Calculated properties

compound	symmetry	theory	remark	result
Ba3CaTeSe3	Amm2	HSE	-	unit-cell volume 568.7 Å³; number of atoms in the cell 16
AgSbO$_3$ (silver antimonate)	Pn$\bar{3}$	r²SCAN	-	cell volume V 832.2 Å³; number of atoms in the cell 60
Mg$_2$PbSiP$_4$	I$\bar{4}$	r²SCAN	-	volume of the conventional unit cell 377.0 Å³; number of atoms in the cell 16
ZnTe (zinc telluride)	C222	r²SCAN	-	conventional cell volume (Z = 6) 311.0 Å³
C4H8N10O8	P-1	HSE06+D3(BJ)	doubtful: the cell isn't fully relaxed	cell volume (Z = 1) 292.9 Å³
Li$_2$BeP$_4$O$_{12}$	P$\bar{4}$	HSE	-	unit cell volume (Z = 1) 221.2 Å³
AgAl$_7$	Fm$\bar{3}$m	EAM (force field)	-	unit cell volume (32 atoms) 532.8 Å³; volume per atom 16.65 Å³
Mn2CoGa	F-43m	GGA-PBEsol	doubtful	cell volume 181.7 Å³; number of formula units Z 4
YAu3Al7	R-3c	r²SCAN	-	volume of the unit cell (hexagonal axes, 66 atoms) 1178 Å³; volume per atom 17.85 Å³
Cs$_3$SCl	Pnma	r²SCAN	-	unit-cell volume 854.8 Å³; number of formula units Z 4
wurtzite zinc(II) selenide	-	rSCAN	-	conventional cell volume 91.01 Å³; number of formula units Z 2; volume per atom 22.75 Å³
YbH$_2$O$_2$Cl	P2$_1$/m	GGA-PBEsol	-	volume of the unit cell 136.1 Å³; number of atoms in the cell 12